Calculations on Pd4Mg7Sr3 [C2/m, #12] with DFT (r2SCAN) yield an E above hull of 33 meV per atom, an atomisation energy per atom of 2.86 eV/atom, a N(EF) of 0.45 per eV per atom, a bare electronic specific heat coefficient γ of 14.8 mJ/(mol K²) and a density of 4.34 g/cm^3. Calculations on Sc5AuIn4 [P4/mmm] with DFT (r2SCAN) yield an E above hull of 23 meV per atom, an atomisation energy per atom of 3.92 eV/atom, a N(EF) of 0.65 per eV per atom, a bare electronic specific heat coefficient γ of 15.3 mJ/(mol K²), a density of 6.70 g/cm^3 and a ΔEf with SOC of -0.610 eV/atom. Calculations on Tl6Hg2Sb [P-62m, #189] with DFT (r2SCAN) yield an E above hull of 9 meV per atom, an atomisation energy per atom of 1.80 eV/atom, a N(EF) of 0.26 per eV per atom, a bare electronic specific heat coefficient γ of 5.58 mJ/(mol K²), a density of 10.52 g/cm^3 and a ΔEf with SOC of -0.003 eV/atom. Calculations on NbFeRu2 [Fm-3m] with DFT (r2SCAN) yield an E above hull of 0.0 meV per atom, an atomisation energy per atom of 6.15 eV/atom, a N(EF) of 0.28 per eV per atom, a bare electronic specific heat coefficient γ of 2.64 mJ/(mol K²) and a density of 10 g/cm^3.